DFT (r2SCAN) gives CsOsO4 (I41/a, No. 88) a calculated density of 4.96 g/cm^3 and a cohesive energy of 4.76 eV atom⁻¹.